DFT results

formula & space group & functional & mean K Bader volume [Å^3] & mean Cr Bader volume [Å^3] & mean Sn Bader volume [Å^3] & mean S Bader volume [Å^3] \\
\hline
KCrSnS$_4$ & #6 & r²SCAN & 21.8 & 9.9 & 14.3 & 28.9 \\